Q: What does r2SCAN meta-GGA give for TeO3 [P6322]?
A: The magnetic moment is 0.00 μB/formula unit.

Task: estimate the r2SCAN meta-GGA result for Ta2Te2O11 [Pnma].
Answer: total spin moment 0.00 μB per formula unit

Q: What does DFT (PBE) give for Na2CdH4 [Fddd]?
A: The total magnetic moment per formula unit is 0.00 μB.

Task: estimate the r2SCAN meta-GGA result for PdNi2 [P-3m1].
Answer: total spin moment 1.88 μB per formula unit

Task: estimate the DFT (PBEsol) result for CsCr5Se8 [C2/m].
Answer: magnetic moment 15.00 μB/formula unit

Q: What does r2SCAN meta-GGA give for SmRhP [I41md] (remark: 4f moments left out)?
A: The total magnetic moment per formula unit is 0.00 μB.

Task: estimate the DFT (PBEsol) result for NbWCo6 [P-6m2] (remark: doubtful).
Answer: net magnetic moment 0.40 μB/formula unit

Task: estimate the r2SCAN meta-GGA result for NaTi17Ta3C14O10 [P-3m1].
Answer: net magnetic moment 0.00 μB per formula unit

Task: estimate the r2SCAN meta-GGA result for BaSrCoNiO5 [Pmmm] (remark: another spin order may be lower).
Answer: net moment 4.51 μB per formula unit

Task: estimate the r2SCAN+rVV10 result for KLiNpCl6 [P-31c].
Answer: net moment 3.00 μB per formula unit

Task: estimate the HSE06 hybrid DFT result for YBO3 [R-3c].
Answer: total magnetic moment 0.00 μB per formula unit

Q: What does rev-vdW-DF2 give for In2Ta4MoSe10 [P-3m1]?
A: The net magnetic moment is 0.00 μB/formula unit.

Task: estimate the HSE06 hybrid DFT result for MnGe4 [Im-3m] (remark: another spin order may be lower).
Answer: magnetic moment 3.86 μB/formula unit

Q: What does r2SCAN meta-GGA give for Ti2Co2Zn [P4/mbm]?
A: The total spin moment is 0.00 μB per formula unit.

Task: estimate the DFT (PBEsol) result for MnPt2CoB2 [Cm] (remark: another spin order may be lower).
Answer: magnetic moment 3.96 μB/formula unit

Q: What does PBE+U give for Na3MnO3 [P21/c]?
A: The total magnetic moment per formula unit is 0.00 μB.